Q: What does PET-OMAD-S (machine-learned potential) give for YMg₃Pt₄Sb₄ (P-43m)?
A: The cell volume V (12 atoms) is 256.5 Å³.

Q: What does EAM (force field) give for W (Im-3m)?
A: The cell volume V (2 atoms) is 31.70 Å³.

Q: What does rVV10 give for Mo2SSe3 (P-3m1)?
A: The cell volume V is 246.6 Å³, the number of formula units Z is 2 and the volume per atom is 20.55 Å³.

Task: estimate the HSE06 hybrid DFT result for GaPTe₂Se₂ (P1).
Answer: cell volume V 185.0 Å³ and number of formula units Z 1

Task: estimate the r2SCAN meta-GGA result for L12 TiPd3 (Pm-3m).
Answer: cell volume V (4 atoms) 59.00 Å³ and volume per atom 14.75 Å³

Q: What does r2SCAN meta-GGA give for LiBeAs (R-3m)?
A: The cell volume V (hexagonal axes, Z = 6) is 266.8 Å³ and the volume per atom is 14.82 Å³.

Task: estimate the MACE-MPA-0 (machine-learned potential) result for WMo₇N₈ (P-6m2).
Answer: cell volume V 159.0 Å³, number of formula units Z 1 and volume per atom 9.936 Å³

Q: What does PET-OMat-S (machine-learned potential) give for PbZn₄Te₅ (R-3m)?
A: The cell volume V (hexagonal axes) is 787.1 Å³ and the number of atoms in the cell is 30.

Task: estimate the DFT-LDA result for CaZnTe₂ (P-31m).
Answer: cell volume V 316.4 Å³, number of formula units Z 3 and volume per atom 26.37 Å³

Task: estimate the PET-OMat-S (machine-learned potential) result for YSc2AlN4 (I4/mmm).
Answer: cell volume V 188.3 Å³ and number of atoms in the cell 16

Task: estimate the DFT (PBEsol) result for Ni₂Pd₄Cu₃In₃ (P3m1).
Answer: cell volume V 172.9 Å³ and number of atoms in the cell 12

Q: What does r2SCAN meta-GGA give for GaSi₅ (P-3m1)?
A: The cell volume V is 248.5 Å³ and the number of formula units Z is 2.

Task: estimate the rVV10 result for TaS₂ (R-3m).
Answer: cell volume V (hexagonal axes, Z = 3) 183.0 Å³

Q: What does r²SCAN+D3(BJ) give for HfZrTiTeS₅ (P1)?
A: The cell volume V is 210.0 Å³, the number of formula units Z is 1 and the volume per atom is 23.34 Å³.

Q: What does SevenNet-0 (machine-learned potential) give for AlRu₇ (P2/m)?
A: The cell volume V is 112.1 Å³, the number of formula units Z is 1 and the volume per atom is 14.01 Å³.

Q: What does r²SCAN+rVV10 give for Sc3AsO6 (R-3)?
A: The cell volume V (hexagonal axes) is 783.6 Å³ and the number of atoms in the cell is 60.

Q: What does r2SCAN meta-GGA give for Ba2Sr3Ga2 (C2/m)?
A: The cell volume V is 604.8 Å³ and the number of formula units Z is 2.

Task: estimate the HSE06 hybrid DFT result for CdSb₂O₆ (P-31m).
Answer: cell volume V (Z = 1) 116.0 Å³ and volume per atom 12.89 Å³

Q: What does DFT (PBEsol) give for Pd₄Se (P-42₁c)?
A: The cell volume V is 153.5 Å³, the number of atoms in the cell is 10 and the volume per atom is 15.35 Å³.

Q: What does r²SCAN+rVV10 give for IrTe3 (P-31m)?
A: The cell volume V is 219.4 Å³ and the number of formula units Z is 2.

Q: What does DFT (PBEsol) give for rhombohedral Sb?
A: The cell volume V (hexagonal axes, 6 atoms) is 178.8 Å³ and the volume per atom is 29.80 Å³.

Q: What does vdW-DF3-opt2 give for SiP₂O₇ (Pa-3)?
A: The cell volume V (Z = 4) is 452.4 Å³ and the volume per atom is 11.31 Å³.

Task: estimate the DFT (PBEsol) result for Cd2SeS (P-4m2).
Answer: cell volume V 105.9 Å³, number of atoms in the cell 4 and volume per atom 26.49 Å³

Task: estimate the PET-OMat-S (machine-learned potential) result for Ba2ZnWO6 (Fm-3m).
Answer: cell volume V (40 atoms) 562.6 Å³

Task: estimate the r²SCAN+D3(BJ) result for β-O (remark: doubtful).
Answer: cell volume V (hexagonal axes) 97.77 Å³ and number of atoms in the cell 6

Q: What does DFT (PBEsol) give for TiMoN (P4/nmm)?
A: The cell volume V (Z = 2) is 69.47 Å³.

Q: What does PET-OMat-S (machine-learned potential) give for Y₃Te₂S₂ (C2/m)?
A: The cell volume V (Z = 2) is 392.2 Å³.

Task: estimate the PBE0-1/3 result for stannite BeCu₂SnSe₄ (I-42m) (remark: doubtful: the cell isn't fully relaxed).
Answer: cell volume V 343.5 Å³ and number of formula units Z 2

Task: estimate the DFT (PBEsol) result for AlSb (Pa-3).
Answer: cell volume V 425.0 Å³ and number of atoms in the cell 16

Q: What does MACE-MPA-0 (machine-learned potential) give for LaGd₃S₆ (P3m1)?
A: The cell volume V (Z = 1) is 249.4 Å³ and the volume per atom is 24.94 Å³.

Q: What does r²SCAN+D3 give for perovskite KZnF3 (Pm-3m)?
A: The cell volume V is 65.50 Å³ and the number of atoms in the cell is 5.

Q: What does r2SCAN meta-GGA give for Mg₂Zn₃S₄Te (R3m)?
A: The cell volume V (hexagonal axes, 30 atoms) is 677.7 Å³.